First-principles data

We ran HSE on MgNa4Se8Si2Zn (Amm2, no. 38) (at 2 GPa) and found that its calculated electronic band gap is 2.33 eV.